Zr₈C₃N₄ (C2/m, monoclinic); PBEsol; unit cell volume 390.9 Å³; number of atoms in the cell 30
CaYAuTe3 (P21/m); r2SCAN+rVV10; unit cell volume (12 atoms) 351.2 Å³